Calculated properties

Compound & Space group & Theory & 50 K vibrational entropy [J/(mol K)] & 100 K vibrational entropy [J/(mol K)] & 200 K vibrational entropy [J/(mol K)] & 298 K vibrational entropy [J/(mol K)] & 600 K vibrational entropy [J/(mol K)] & 1000 K vibrational entropy [J/(mol K)] \\
\hline
rhombohedral Ag$_6$F$_{12}$Ir & R-3, #148 & DFT-r2SCAN & 104 & 256 & 492 & 657 & 971 & 1210 \\